RbCuMn3S4 (Cmme) by r²SCAN -> net magnetic moment per f.u. 0.00 Bohr magnetons
LiNbF6 (R-3, no. 148) by r2SCAN+rVV10 -> magnetic moment 0.00 μB per formula unit
ErCuAl (P-62m, no. 189) by LDA+U (remark: another spin order may be lower) -> net moment per formula unit 3.02 μB
BaTiNb2N4 (P4/nmm, no. 129) by r²SCAN -> total spin moment 0.00 μB/formula unit